Calculated properties

| formula | symmetry | case | method | remark | result |
|---|---|---|---|---|---|
| body-centered tetragonal niobium(IV) oxide | I41/a, No. 88 | Nb 3d, reference: niobium, in space group 229 | DFT (r2SCAN) | - | binding energy from the valence band top 205.06 eV; binding energy shift 2.76 eV; initial state part of the shift 2.09 eV; screening part of the shift 0.68 eV |
| ErRhSn | P-62m, No. 189 | (11-20) surface plane, Sn-terminated, with 2 Er beneath and, on the other side, terminated by 2 Sn, with 3 Rh beneath | DFT (r2SCAN) | - | mean surface energy 1.49 J/m²; mean tensile surface stress averaged over directions 1.6 N/m |
| BiSbSeTe2 | P2/m, No. 10 | +1.5% [010] uniaxial strain, lateral dimensions fixed | rVV10 | without LO-TO splitting | highest zone-center phonon frequency 154 cm⁻¹ |
| Ge5Ir3Nd2 | Ibam, No. 72 | - | DFT (r2SCAN) | - | elastic constant (C11) 242 GPa; elastic constant (C12) 111 GPa; elastic constant (C13) 110 GPa; elastic constant (C22) 254 GPa; elastic constant (C23) 100 GPa; elastic constant (C33) 200 GPa |
| HfHgSe2 | R-3m, No. 166 | - | hybrid DFT (HSE06) | - | calculated least direct gap 0.79 eV; calculated band gap with spin-orbit coupling 0.79 eV; calculated least direct gap with spin-orbit coupling 0.79 eV |
| KPrS2 | R-3m | -0.8% biaxial strain in the (0001) plane | DFT-PBEsol | doubtful: the cell may not be fully relaxed | mean distance to the nearest neighbour 2.899 Å; shortest distance from S to its first shell of neighbours 2.804 Å; longest distance from S to its first shell of neighbours 2.804 Å |
| Mg9GaSn2 | P4/mmm | - | DFT (r2SCAN) | - | width of hyperbolic range 0.00 eV; mean interband ε2 from 800 to 2500 nm 29 |
| Br6GeRbTb | P312, No. 149 | - | r2SCAN+rVV10 | 4f levels left out | energy above hull 32 meV/atom; density 4.04 g/cm³ |